Calculated properties

According to PBEsol+SOC, Hf1 Mo1 O6 Sr2 (Fm3̄m) (fixed Ba₂HfMoO₆ cell) (remark: doubtful: the cells may be in different spin or electronic states, so their differences needn't come from the stated change) has a total magnetic moment per atom of 0.17 Bohr magnetons per atom.

According to r2SCAN+SOC, MnNi6In (P4/mmm) has a total magnetic moment per atom of 0.81 Bohr magnetons per atom.

At the r2SCAN+U level, B2 Mn1 O6 Si1 (R3̄) shows a total magnetic moment per atom of 0.00 Bohr magnetons per atom.

At the r²SCAN level, Bi1 Li3 Nd2 O12 Te2 (I4₁/acd) (remark: 4f moments left out) shows a total magnetic moment per atom of 0.00 Bohr magnetons per atom.

At the r2SCAN+rVV10 level, Cs5Li6Sc36In27Te74 (R3) shows a total magnetic moment per atom of 0.00 Bohr magnetons per atom.

At the r²SCAN level, Ca1 Cu1 O2 (Cmmm) shows a total magnetic moment per atom of 0.00 Bohr magnetons per atom.

According to r²SCAN, Ni7Zn (Fm-3m) has a total magnetic moment per atom of 0.54 Bohr magnetons per atom.

At the r²SCAN level, Sb1 Ti1 V1 (Pnma) shows a total magnetic moment per atom of 0.00 Bohr magnetons per atom.

At the PBEsol level, B2 Ba1 Be2 F2 Ni1 O6 (P3̄) shows a total magnetic moment per atom of 0.14 Bohr magnetons per atom.

At the PBE+D3 level, Gd1 Pd1 (Cmcm) (remark: in its own antiferromagnetic order) shows a total magnetic moment per atom of 0.00 Bohr magnetons per atom.

According to r²SCAN, hafnium disulfate (Pnma) has a total magnetic moment per atom of 0.00 Bohr magnetons per atom.

According to r²SCAN, Cu2 O6 Rh1 Se1 (C2/c) has a total magnetic moment per atom of 0.10 Bohr magnetons per atom.

According to PBEsol, Au6 Cs8 Na1 (R3̄) has a total magnetic moment per atom of 0.00 Bohr magnetons per atom.

At the r2SCAN+rVV10 level, LiSi3As3 (Pnma) shows a total magnetic moment per atom of 0.00 Bohr magnetons per atom.

At the r2SCAN+U level, Cs1 F6 Mg1 V1 (Imma) shows a total magnetic moment per atom of 0.00 Bohr magnetons per atom.

At the r2SCAN+U level, honeycomb layered Na₃Co₂SbO₆ shows a total magnetic moment per atom of 0.50 Bohr magnetons per atom.

At the r²SCAN level, Cd3 Mn1 S2 Se2 (C2/m) shows a total magnetic moment per atom of 0.62 Bohr magnetons per atom.

At the r²SCAN level, Al2 C1 Ti6 (Fm3̄m) shows a total magnetic moment per atom of 0.26 Bohr magnetons per atom.

According to PBEsol, Na2TiCrTe4 (P2/m) has a total magnetic moment per atom of 0.50 Bohr magnetons per atom.

According to r²SCAN, α-GeSe (Pnma) has a total magnetic moment per atom of 0.00 Bohr magnetons per atom.

According to r²SCAN, Ca1 Nb4 Se8 (C2/m) has a total magnetic moment per atom of 0.00 Bohr magnetons per atom.

According to r²SCAN, BaRu6O12 (P4/n) has a total magnetic moment per atom of 0.00 Bohr magnetons per atom.

At the r²SCAN level, Al1 Hf1 Ir1 Ni1 (F4̄3m) shows a total magnetic moment per atom of 0.00 Bohr magnetons per atom.

According to PBEsol, a (112̄0)-oriented surface of nickel(III) fluoride (R3̄) (d_slab = 12.0 Å) has a total magnetic moment per atom of 0.25 Bohr magnetons per atom.

According to WC, Fe1 Mn1 Pt2 (Pmmm) (remark: not the ground state) has a total magnetic moment per atom of 1.74 Bohr magnetons per atom.

At the r2SCAN+U level, Cu2 F2 Na2 O7 P2 (C2/c) shows a total magnetic moment per atom of 0.00 Bohr magnetons per atom.

According to HSEsol, Ga16 Pd1 Se16 Sr7 Te16 (C2) has a total magnetic moment per atom of 0.00 Bohr magnetons per atom.

According to r²SCAN, As2 Fe4 Zr1 (P4₂/mnm) has a total magnetic moment per atom of 1.41 Bohr magnetons per atom.

According to r2SCAN+U, Fe2 O9 Sr3 W1 (C2/m) has a total magnetic moment per atom of 0.00 Bohr magnetons per atom.

At the r²SCAN level, Co3 Ta1 Ti2 (Imma) shows a total magnetic moment per atom of 0.62 Bohr magnetons per atom.

According to r²SCAN, La2 O6 Ti1 V1 (P2₁/c) has a total magnetic moment per atom of 0.00 Bohr magnetons per atom.

According to r²SCAN, Sc3VFe5 (C2/c) has a total magnetic moment per atom of 0.67 Bohr magnetons per atom.